Computed values

Within SevenNet-0+D3(BJ) (machine-learned potential), Ca₄PBiBr₂ [No. 10] is found to have a cell volume (8 atoms) of 229.8 Å³ and a volume per atom of 28.73 Å³.
Within DFT (r2SCAN), AlGa₃TiO₈ [No. 8] is found to have a unit cell volume (Z = 2) of 282.3 Å³.
Nb₃C₂S [No. 160] was studied in DFT (r2SCAN), where its unit-cell volume (hexagonal axes, 18 atoms) equals 228.6 Å³.
Nb₅C₂N₃ [No. 187] was studied in hybrid DFT (HSE06), where its volume of the unit cell (10 atoms) equals 109.1 Å³.
HgPb₃ [No. 123] was studied in DFT (r2SCAN), where its cell volume V equals 117.6 Å³ and its number of formula units Z equals 1.
MgZn₄S₄Se [No. 160] was studied in PET-MAD-S 1.6 (machine-learned potential), where its unit cell volume (hexagonal axes) equals 624.4 Å³ and its number of formula units Z equals 3.
NaB₃C [No. 127] was studied in DFT (r2SCAN), where its cell volume equals 185.0 Å³ and its number of formula units Z equals 4.
rock-salt zinc(II) oxide [No. 225] was studied in DFT (PBEsol), where its cell volume (Z = 4) equals 77.74 Å³ and its volume per atom equals 9.717 Å³.
ordered Hf₀.₅Ti₀.₅GaSb [No. 74] was studied in r²SCAN+SOC, where its cell volume V (24 atoms) equals 488.4 Å³ and its volume per atom equals 20.35 Å³.
Within r²SCAN+rVV10, LaRhSi [P4/nmm] is found to have a volume of the conventional unit cell of 125.8 Å³ and a number of atoms in the cell of 6.
TaWN₂ [No. 36] was studied in PET-OMAD-S (machine-learned potential), where its cell volume V (Z = 4) equals 166.1 Å³.
ordered PbCdS₁.₅Se₀.₅ [No. 25] was studied in hybrid DFT (HSE06), where its volume of the conventional unit cell (8 atoms) equals 250.4 Å³.
Within r²SCAN+rVV10, Ni3Sn-type La₃Al [No. 194] is found to have a cell volume V of 242.8 Å³ and a number of formula units Z of 2.
Li₂NbO₃ [No. 71] was studied in DFT (r2SCAN), where its unit cell volume (Z = 2) equals 109.9 Å³.
TiO(NO3)2 [I-4] was studied in r²SCAN+rVV10, where its unit cell volume equals 1245 Å³, its number of atoms in the cell equals 80 and its volume per atom equals 15.56 Å³.
Within DFT (r2SCAN), Mg₂AgAu₄Sn [No. 166] is found to have a unit-cell volume (hexagonal axes) of 439.7 Å³, a number of atoms in the cell of 24 and a volume per atom of 18.32 Å³.
Within DFT (PBEsol), ordered CaAl₀.₂₅Ga₀.₇₅AsO [No. 8] is found to have a unit cell volume of 592.4 Å³ and a number of atoms in the cell of 32.
RuPtCuAl₃ [No. 38] was studied in BLYP, where its conventional cell volume (Z = 2) equals 179.4 Å³ and its volume per atom equals 14.95 Å³.
Within DFT (LDA), zinc-blende SiGe [F-43m] is found to have a conventional cell volume of 164.7 Å³ and a number of formula units Z of 4.
CuAgI₂ [No. 115] was studied in WC, where its conventional cell volume equals 118.9 Å³ and its number of atoms in the cell equals 4.
AlTiS₃ [No. 141] was studied in r²SCAN+rVV10, where its volume of the unit cell (80 atoms) equals 1513 Å³ and its volume per atom equals 18.91 Å³.
RbAsSe₂ [No. 2] was studied in r²SCAN+rVV10, where its unit cell volume equals 522.4 Å³ and its number of atoms in the cell equals 16.
CuFeCrO₃ [No. 2] was studied in r²SCAN+U, where its unit cell volume (Z = 12) equals 740.9 Å³.
RbAu₃Si [No. 160] was studied in HISS, where its unit-cell volume (hexagonal axes) equals 351.1 Å³ and its number of atoms in the cell equals 15.
Within MACE-MPA-0 (machine-learned potential), Ru₂CoAg [No. 47] is found to have a volume of the conventional unit cell (Z = 1) of 56.73 Å³ and a volume per atom of 14.18 Å³.
Pd6Mn5Fe [C2/m] was studied in DFT (PBEsol) (remark: not the ground state), where its unit cell volume (24 atoms) equals 341.1 Å³.
Within SOGGA, TiNbMoSi5 [P4/mmm] is found to have a unit cell volume of 112.8 Å³ and a number of formula units Z of 1.
HfAu₂ [No. 139] was studied in DFT (PBEsol), where its unit cell volume equals 107.1 Å³, its number of atoms in the cell equals 6 and its volume per atom equals 17.86 Å³.
lanthanum disilicide (LaSi₂) [No. 139] was studied in DFT (PBEsol), where its unit cell volume equals 147.0 Å³ and its number of atoms in the cell equals 6.
Fe₂Co₂Au₃ [No. 107] was studied in EAM (force field) (remark: doubtful: it relaxed to a cell whose proportions differ from the given one's by over 8%), where its volume of the unit cell (Z = 2) equals 190.0 Å³.
Within optB88-vdW, HfInSeS [No. 160] is found to have a unit cell volume (hexagonal axes, Z = 3) of 298.8 Å³ and a volume per atom of 24.90 Å³.
V3Sb(PO4)4 [Pm] was studied in r²SCAN+U, where its volume of the unit cell equals 298.3 Å³ and its number of atoms in the cell equals 24.